DFT results

At the PBEsol level, MgIn3 (Pm-3m) shows a volume of the conventional unit cell of 95.55 Å³ and a number of formula units Z of 1.
At the r²SCAN level, Al2IrO6 (P321) shows a unit-cell volume of 254.9 Å³ and a number of formula units Z of 3.
At the r²SCAN level, YScGa (Pnma) shows a cell volume of 287.6 Å³ and a number of atoms in the cell of 12.
At the PBEsol level, SnCaF6 (R-3) shows a cell volume (hexagonal axes, 24 atoms) of 420.8 Å³.
At the r2SCAN+D3(BJ)-ATM level, SrLiNaBr4 (Cm) shows a conventional cell volume of 427.9 Å³ and a number of atoms in the cell of 14.
According to SevenNet-0 (machine-learned potential), GaAg2BSe4 (I-4) has a unit cell volume (16 atoms) of 360.8 Å³ and a volume per atom of 22.55 Å³.
At the LDA level, ZrWC2 (R-3m) shows a unit cell volume (hexagonal axes) of 133.6 Å³, a number of formula units Z of 3 and a volume per atom of 11.14 Å³.
According to HSE06, GaV5 (Cmmm) has a volume of the unit cell of 159.5 Å³ and a number of atoms in the cell of 12.